Simulation summary

breyite (CaSiO3) (P-1), interstitial H, in the growth that favours it most; r²SCAN with HSE06 band edges; formation energy with Fermi level in mid gap 1.25 eV
CdGaNO (Pca21), F dopant on an O site, equilibrated with the crystal's decomposition phases; r²SCAN with HSE06 band edges; formation energy with Fermi level in mid gap -0.45 eV
P2Pd3S8 (P-3m1), Se dopant on a S site, 6i site, fractional coordinates 0.18, 0.82, 0.19, growth regime where this defect forms most readily; r²SCAN+rVV10 with HSE06 band edges; formation energy with Fermi level in mid gap 0.04 eV
zircon-type YAsO4 (I41/amd), Si on As's site, in the growth that favours it most; r²SCAN with HSE06 band edges (remark: further charges may be stable); formation energy with Fermi level in mid gap 0.06 eV
CuHoS2 (Pnma), Ho self-interstitial, defect formation energy minimized over growth conditions; r²SCAN with HSE06 band edges; formation energy with Fermi level in mid gap 3.42 eV
BaCa5Te6 (C2/m), interstitial Ca, in the growth that favours it most; r²SCAN+rVV10 with HSE06 band edges (remark: further charges may be stable); formation energy with Fermi level in mid gap 1.19 eV
BaS2 (C2/c), O dopant on a S site, defect formation energy minimized over growth conditions; r²SCAN+rVV10 with HSE06 band edges (remark: further charges may be stable); formation energy with Fermi level in mid gap 1.93 eV
MgO6Pd2Pt (Cmmm), Sm dopant on a Pd site, equilibrated with the crystal's decomposition phases; r²SCAN with HSE06 band edges; formation energy with Fermi level in mid gap 2.08 eV
C15H18N2O2S (P-1), C-site vacancy, Wyckoff 2i, x = 0.37, y = 0.86, z = 0.6, at equilibrium with the decomposition phases; r²SCAN+rVV10 with HSE06 band edges; formation energy with Fermi level in mid gap 0.22 eV
N3NbSr2 (C2/c), N self-interstitial, defect formation energy minimized over growth conditions; r²SCAN with HSE06 band edges (remark: further charges may be stable); formation energy with Fermi level in mid gap 1.77 eV
MgSe2O5 (Pbcn), interstitial Mg, in the growth that favours it most; r²SCAN with HSE06 band edges (remark: further charges may be stable); formation energy with Fermi level in mid gap 3.62 eV
Cu2GeS3 (Imm2), H at an interstitial site, defect formation energy minimized over growth conditions; r²SCAN with HSE06 band edges (remark: further charges may be stable); formation energy with Fermi level in mid gap 1.50 eV